DFT results

TaRh [P4/mmm] by BEEF-vdW -> cell volume 32.08 Å³, number of atoms in the cell 2
NiRh4Bi5 [Cmcm] by r2SCAN+rVV10 -> cell volume (Z = 4) 835.2 Å³, volume per atom 20.88 Å³
SbNbCl8 [C2/m] by PBE+D3(BJ) -> cell volume (20 atoms) 531.7 Å³, volume per atom 26.58 Å³
Cs3K2AuSb2 [R-3m] by r2SCAN+D4 -> unit-cell volume (hexagonal axes, 24 atoms) 979.6 Å³
C1b MnAuSb by SevenNet-l3i5 (machine-learned potential) -> unit cell volume 269.7 Å³, number of formula units Z 4, volume per atom 22.48 Å³
β-sodium tetrathioantimonate by SevenNet-l3i5+D3(BJ) (machine-learned potential) -> conventional cell volume 344.2 Å³, number of atoms in the cell 16, volume per atom 21.51 Å³
NaSr4Cu2Si2Cl3 [R-3m] by r2SCAN+rVV10 -> unit cell volume (hexagonal axes) 887.4 Å³, number of atoms in the cell 36
Ta2VB4 [Immm] by HSE -> cell volume V (14 atoms) 136.3 Å³
Ni4Ta2O9 [P-3c1] by PBE+U -> volume of the unit cell (Z = 2) 326.4 Å³
wurtzite cadmium(II) selenide by BEEF-vdW -> unit-cell volume 122.1 Å³, number of formula units Z 2, volume per atom 30.52 Å³
MnAl2O4 spinel [Fd-3m] by SCAN (remark: not the ground state) -> unit-cell volume (56 atoms) 548.1 Å³
Zr3SnO8 [P-43m] by r²SCAN -> unit cell volume (12 atoms) 134.9 Å³, volume per atom 11.24 Å³
ordered Mg0.5Zn0.5Se [R3m] by SevenNet-l3i5 (machine-learned potential) -> conventional cell volume (hexagonal axes) 304.4 Å³, number of atoms in the cell 12
Ge3SSeTe [Cm] by GGA-PBE -> volume of the unit cell 297.3 Å³, number of formula units Z 2, volume per atom 24.78 Å³
Sr2Au2SSeF2 [P4mm] by TPSS -> unit cell volume 155.2 Å³, number of atoms in the cell 8
Ti3Ru [Pm-3n] by PET-OMAD-S (machine-learned potential) -> unit cell volume 121.5 Å³, number of atoms in the cell 8, volume per atom 15.19 Å³
AuCu4Ni2 [P-1] by EAM (force field) -> cell volume 85.89 Å³, number of atoms in the cell 7
ScMo2Al3In [Fmm2] by r²SCAN -> volume of the unit cell 485.4 Å³, number of atoms in the cell 28
Nb7Sn [I4/mmm] by AM05 -> volume of the conventional unit cell 286.1 Å³, number of formula units Z 2
zinc-blende InSb [F-43m] by GGA-PBE -> volume of the unit cell (8 atoms) 292.3 Å³
LiScS2 [R-3m] by GGA-PBEsol -> conventional cell volume (hexagonal axes, 12 atoms) 207.5 Å³
Cs2Mn3CrF12 [R-3m] by r2SCAN+U -> cell volume (hexagonal axes) 887.2 Å³, number of atoms in the cell 54, volume per atom 16.43 Å³
Mg6ZnGa [Pm-3] by PET-OMAD-S (machine-learned potential) -> conventional cell volume (8 atoms) 160.2 Å³
VAlB4 [P6/mmm] by r²SCAN -> cell volume (Z = 1) 49.14 Å³, volume per atom 8.190 Å³
Ba2CaMgZn2Se6 [C2/m] by PET-OMat-S (machine-learned potential) -> unit cell volume 654.7 Å³, number of atoms in the cell 24
HfSnSi2O8 [I-4m2] by PET-MAD-S 1.6 (machine-learned potential) -> unit cell volume (24 atoms) 257.2 Å³, volume per atom 10.72 Å³
GaAlN2 [Pmn2_1] by PET-MAD-S 1.6 (machine-learned potential) -> unit cell volume 87.16 Å³, number of formula units Z 2
TiCr2VC2 [P6_3/mmc] by GGA-PBEsol -> cell volume 124.6 Å³, number of atoms in the cell 12
TbCuIn [P-62m] by r²SCAN -> unit cell volume 188.4 Å³, number of formula units Z 3
SnPbCGe [R3m] by GGA-PBEsol -> cell volume (hexagonal axes, 12 atoms) 265.1 Å³, volume per atom 22.09 Å³
K3BaAc2O6 [C2/m] by r²SCAN -> volume of the unit cell (24 atoms) 487.9 Å³
MoTcBr7 [P2/c] by r2SCAN+rVV10 -> unit cell volume (36 atoms) 1030 Å³